Task: estimate the r2SCAN+D3(BJ) result for TiZnGa (#194).
Answer: volume of the unit cell (6 atoms) 88.55 Å³